Simulation summary

With r²SCAN, we obtain for Sr3Cu2O4 (Cmcm, no. 63) a formation energy of -2.11 eV/atom.
Calculations on BaTeS3 (Pnma, no. 62) with r²SCAN+rVV10 yield a mean on site force constant (Ba) of 47 N/m, a mean on site force constant (Te) of 222 N/m and a mean on site force constant (S) of 93 N/m.
Calculations on Y4Ti3SnO14 (R-3m, no. 166) with DD-r²SCANH with spin-orbit coupling yield a calculated band gap of 5.38 eV.
With r²SCAN, we obtain for MnAl5 (P-62m) a density of 3.54 g/cm³, an energy above competing phases of 60 meV/atom, a cohesive energy of 3.63 eV/atom and a states at Fermi level of 0.41 per eV per atom.
Calculations on a-SiTaTiON (21.9 at.% Si, 9.2 at.% Ta, 3.1 at.% Ti, 51.3 at.% O and 14.5 at.% N) with a learned potential yield a density of 3.957 g/cm³, a number density of 68.944 atoms/nm³ and a mean coordination of the cations of 4.344.
With r²SCAN, we obtain for Sc3Pd12Bi (P4/mmm, no. 123) a states at Fermi level with spin-orbit coupling of 0.43 per eV per atom.
Calculations on Ba2AgZn3Sb4 (P-4m2, no. 115) with r²SCAN+rVV10 yield a resistivity times mean free path along worst axis of 546 ×10⁻¹⁶ Ω m².
Calculations on holes in Sr2GeS4 (P21/m) with HSE06+SOC yield a highest power factor over relaxation time (300 K) of 9.7 ×10¹⁰ W/(m K² s), a highest power factor over relaxation time (600 K) of 20 ×10¹⁰ W/(m K² s) and a highest power factor over relaxation time (900 K) of 29 ×10¹⁰ W/(m K² s).
With r²SCAN, we obtain for TlCoZrS3 (P2_1/m, no. 11) an electron mass (along b) of 0.45 m_e, an electron mass (normal to the bc plane) of 1.7 m_e and an electron mass (along c) of 2.6 m_e.
Calculations on Li2GeMoN4 (I-4, no. 82) (+1% biaxial strain in the (001) plane) with r²SCAN yield a lowest optical phonon at the zone centre (negative if imaginary) of 245.5 cm⁻¹.
With r²SCAN, we obtain for Cr3GaN (P2_1/m, no. 11) a plasma frequency of 1.20 eV, a rms Fermi velocity of 1.93 ×10⁵ m/s, a resistivity times mean free path of 70.0 ×10⁻¹⁶ Ω m², a lowest plasma frequency of 0.99 eV, a highest plasma frequency of 1.31 eV and a resistivity times mean free path along best axis of 60.6 ×10⁻¹⁶ Ω m².
With r²SCAN, we obtain for Sr2PtCuAs2 (P-6m2, no. 187) a density of states within about 0.2 eV of the Fermi level of 0.315 states/eV per atom, a Drude plasma energy (mean over directions) of 3.621 eV, a Drude plasma energy (in the basal plane) of 4.418 eV, a Drude plasma energy (along c) of 0.556 eV, a resistivity times mean free path, ρλ (mean over directions) of 27.40 10⁻¹⁶ Ω m² and a resistivity times mean free path, ρλ (in the basal plane) of 18.88 10⁻¹⁶ Ω m².
Calculations on interstitial H (H_{i}) in B2AsP (P-4m2, no. 115) with r²SCAN with HSE06 band edges yield a transition level above valence band (+1/0) of 0.67 eV, a transition level below conduction band (+1/0) of 1.14 eV, a transition level above valence band (0/-1) of 1.59 eV and a transition level below conduction band (0/-1) of 0.21 eV.
With r²SCAN+rVV10 with HSE06 band edges, we obtain for the Pt self-interstitial (Pt_{i}) in antifluorite potassium hexachloroplatinate (in equilibrium with the phases into which the crystal would decompose) (remark: further charges may be stable) a formation energy with Fermi level in mid gap of 1.70 eV.
With GGA-PBEsol, we obtain for Mo6RhAg (Pm-3, no. 200) a formation energy of 0.18 eV/atom.
Calculations on ErBi2O4Br (P4/mmm, no. 123) (at 300 K) with r²SCAN yield a median speed (heat carriers along the best direction) of 1.9 km/s and a median lifetime (heat carriers along the best direction) of 15 ps.
Calculations on SnPb3Te4 (Pm-3m, no. 221) with r²SCAN yield a volume of 34.3 Å³/atom.
Calculations on PbCd4Te5 (100) (Imm2, no. 44) (6.9 Å film) with vdW-DF3-opt2 yield a surface ionization energy of 5.17 eV.
Calculations on K3AuGe4 (Pmmn, no. 59) with HSE06+SOC yield a undoped Seebeck coefficient (a, 600 K) of -613 μV/K, a undoped Seebeck coefficient (a, 900 K) of -421 μV/K, a undoped Seebeck coefficient (b, 600 K) of -1063 μV/K, a undoped Seebeck coefficient (b, 900 K) of -750 μV/K, a undoped Seebeck coefficient (c, 600 K) of 401 μV/K and a undoped Seebeck coefficient (c, 900 K) of 303 μV/K.
With r²SCAN, we obtain for CrB-type niobium monoboride a density of 7.54 g/cm³, an energy above competing phases of -49 meV/atom, a cohesive energy of 7.16 eV/atom and a states at Fermi level of 0.23 per eV per atom. In the lab, NbB (Cmcm) shows a density of 7.5 g/cm³ (theoretical (X-ray) density).
With HSE, we obtain for CaRhBi (Pnma, no. 62) a calculated band gap of 0.00 eV.
With r²SCAN+SOC, we obtain for holes in chalcopyrite magnesium silicon arsenide (I-42d, no. 122) a Seebeck coefficient at 300 K (doping 1e+18 per cm³) of 381 μV/K, a Seebeck coefficient at 300 K (doping 1e+19 per cm³) of 206 μV/K, a Seebeck coefficient at 300 K (doping 1e+20 per cm³) of 118 μV/K and a Seebeck coefficient at 300 K (doping 1e+21 per cm³) of 68 μV/K.
Calculations on an Y vacancy defect (Vac_{Y}) in rhombohedral yttrium oxyfluoride with r²SCAN with HSE06 band edges yield a zero phonon line (electron capture at charge -2) of 4.48 eV, a relaxation energy (electron capture at charge -2) of 1.36 eV, a mean phonon energy (electron capture at charge -2) of 45 meV, a lower bound on the Huang Rhys factor (electron capture at charge -2) of 30.4, a classical barrier to nonradiative capture (electron capture at charge -2) of 1.79 eV and an emission peak if radiative (electron capture at charge -2) of 3.12 eV.
With GGA-PBEsol, we obtain for BaLaS2F (P4/nmm, no. 129) a volume of 25.1 Å³/atom.